[r²SCAN] SrAl2ZrO6 [No. 155]: atomic volume = 10 Å^3/atom
[r²SCAN] Ca3Ru4Ge4 [No. 217]: atomic volume = 20 Å^3/atom
[N12] MgZn8 [No. 139]: atomic volume = 15 Å^3/atom
[r²SCAN] LiZr2S3 [No. 194]: atomic volume = 18 Å^3/atom
[r²SCAN] MgNi3Fe5Cr3O16 [No. 8]: atomic volume = 10 Å^3/atom
[GGA-PBEsol] Al35SiAs36 [No. 164]: atomic volume = 18 Å^3/atom
[r2SCAN+rVV10] AlB2-type BaGa2: atomic volume = 28 Å^3/atom
[LAK] Ge2SnS3 [No. 164]: atomic volume = 23 Å^3/atom
[GFN1-xTB (tight binding)] ordered In0.2Ga0.8P0.6As0.4 [No. 44]: atomic volume = 23 Å^3/atom
[r²SCAN] Zr2FeAl3 [P63/mmc]: atomic volume = 17 Å^3/atom
[GGA-PBEsol] GeSeS [No. 10]: atomic volume = 22 Å^3/atom
[r²SCAN] YB2C2 [No. 127]: atomic volume = 10 Å^3/atom